Simulation summary

HfGe₂O₆ in C2/c, no. 15 / r2SCAN / shear modulus μ: 49 GPa / E: 125 GPa
cubic perovskite PTO / r2SCAN+SOC / energy separation of the spin-split valence bands: 0.00 meV / coefficient α of the SOC-induced valence-band spin splitting: 0.00 eV Å / conduction-band spin-orbit splitting ΔSO: 0.036 eV / spin-splitting energy ΔE (CB): 0.00 meV / CB spin-splitting coefficient α: 0.00 eV Å
Cr₅Sb₄ in I4/m, no. 87 / r2SCAN / Drude plasma frequency: 2.50 eV / Fermi velocity vF (rms): 3.21 ×10⁵ m/s / ρ·λ: 28.1 ×10⁻¹⁶ Ω m² / minimum unscreened plasma frequency: 1.02 eV / ωp,max: 4.08 eV / ρ0λ along the best axis: 11.0 ×10⁻¹⁶ Ω m²
Rb₅NpO₆ in C2/m, no. 12 / HSE06 / computed energy gap: 3.29 eV
HgCdTe (Hg content 56.25%)/CdSeTe (Te content 93.75%) heterostructure, pseudomorphic on CdTe(001) / HSE06+SOC / conduction band offset (CdSe₀.₀₆₂₅Te₀.₉₃₇₅ relative to Hg₀.₅₆₂₅Cd₀.₄₃₇₅Te): 0.592 eV / valence band offset (Hg₀.₅₆₂₅Cd₀.₄₃₇₅Te relative to CdSe₀.₀₆₂₅Te₀.₉₃₇₅): 0.291 eV / computed energy gap of Hg₀.₅₆₂₅Cd₀.₄₃₇₅Te: 0.315 eV / computed energy gap of CdSe₀.₀₆₂₅Te₀.₉₃₇₅: 1.199 eV
GeSb₂Te₄ (GST124), 2D slab, uniaxial ε = -2% along the shortest lattice translation / LDA / mh* (harmonic average over directions): 0.230 mₑ
Hg2NpO4 in P-1 / r2SCAN+rVV10 / heat capacity per unit mass at constant volume and 298 K: 0.212 kJ/(kg K)
PbBe₂(PO₄)₂ in P2₁/c, no. 14 / r2SCAN / single-crystal elastic constant C44: 52.8 GPa / single-crystal elastic constant C55: 48.5 GPa / single-crystal elastic constant C66: 57.3 GPa / single-crystal elastic constant C15: -2.8 GPa / single-crystal elastic constant C25: -3.9 GPa / single-crystal elastic constant C35: 5.3 GPa
ScHf₃Ni₁₂ in P4/mmm, no. 123 / r2SCAN / absorptive part of the interband relative permittivity at 3 eV: 26 / absorptive part of the interband relative permittivity at 5 eV: 8.2
O-Si-N glass (36.4 at.% Si and 18.2 at.% N, balance O), electrons trapped by the film itself, average over sites / r2SCAN (remark: the same calculation in HSE06 failed its lab check in oxides; a learned potential made the glass) / (0/1-) acceptor level above the valence band: 3.82 eV / (1-/2-) double acceptor level above the valence band: 3.50 eV / (0/2-) transition level above the valence band: 3.66 eV
GeRu2O5 in Pmn21 / r2SCAN / maximum on-site magnetic moment: 0.97 Bohr magnetons / μ0M: 0.00 T / abs((N_↑ − N_↓)/(N_↑ + N_↓)) at EF: 0.00 %
Ni₂Be₃Si in P31m, no. 157 / r2SCAN / computed energy gap: 0.00 eV
Ba8Bi3AsBr4 in R-3m / r2SCAN+rVV10 / modulus of the arsenic nuclear quadrupole coupling e²Qq/h: 28.5 MHz / maximum arsenic nuclear quadrupole resonance (NQR) frequency: 14.2 MHz
Cu₃TaTe₄ (copper tantalum telluride) in P4̄3m, no. 215 / r2SCAN+rVV10 / high-frequency edge of the phonon DOS: 228 cm^-1 / highest zone-center longitudinal optical phonon frequency: 228 cm^-1 / phonon band center: 132 cm^-1 / Debye characteristic temperature from the first moment of the phonon spectrum: 253 K / width of the widest forbidden frequency range between phonon bands: 28 cm^-1 / phonon zero-point energy EZP: 24.5 meV/atom
Mg₂Co₃Ni in R3̄m, no. 166 / r2SCAN (remark: metallic, and in good metals electrons carry most of the heat) / B/G: 2.18 / vl: 5.77 km s⁻¹ / sound velocity vT (shear mode): 3.08 km s⁻¹ / average sound velocity: 3.44 km s⁻¹ / Debye temperature TD: 433 K / lower limit of lattice thermal conductivity: 1.2 W m⁻¹ K⁻¹
CaMnIrSi₂ in I4̄m2, no. 119 / r2SCAN / slope of ln(magnetic moment) vs. ln(volume): 0.89 / incompressibility K: 124 GPa